Computed values

WNbZr (space group Imma, orthorhombic) by PBEsol -> unit cell volume (Z = 4) 225.8 Å³
Li2NaBi (space group Fm-3m) by LDA -> volume of the conventional unit cell 314.4 Å³, number of formula units Z 4
NaCl-type calcium monotelluride by r2SCAN+D3 -> volume of the unit cell (8 atoms) 254.4 Å³
lanthanum aluminum oxide (space group I4/mcm, tetragonal) by PET-MAD-S 1.6 (machine-learned potential) -> volume of the conventional unit cell 215.9 Å³, number of formula units Z 4
Na2SrPbBr6 (space group R3) by LDA -> cell volume V (hexagonal axes) 926.0 Å³, number of formula units Z 3
CaKCO₃F (space group P6̄m2, hexagonal) by PBEsol -> conventional cell volume 99.18 Å³, number of formula units Z 1
beta-AgI (space group P63mc) by PBEsol -> cell volume V (4 atoms) 134.1 Å³
Ti5Ru3Ga2 (space group P3m1) by PET-OMat-S (machine-learned potential) -> unit-cell volume (10 atoms) 158.4 Å³